r2SCAN meta-GGA gives V4SnN2Se in P-6m2 (remark: doubtful) a unit-cell volume of 105.6 Å³ and a number of formula units Z of 1.